Compound  Symmetry  Method  Net moment [μB/formula unit]
Mn$_2$Pd$_4$AlSn  #166  r2SCAN  8.86